r2SCAN meta-GGA run on MoAlGe [P3_212], substrate: Cu(111) finished: strain at the best simple match to Cu(111) = 5.0 %, strain at the best match to Cu(111) that keeps its symmetry = 5.0 %, strain at the best simple match to Cu(111) that keeps its symmetry = 5.0 %, smallest cell that fits Cu(111) within 2% = 138 Å²